Calculated properties

Task: estimate the r²SCAN+SOC result for Mg₃Cu₄In (space group #139).
Answer: volume of the unit cell 245.9 Å³ and number of formula units Z 2

Task: estimate the r²SCAN result for MnAu₁₄Zn (space group #38).
Answer: volume of the unit cell 552.0 Å³, number of atoms in the cell 32 and volume per atom 17.25 Å³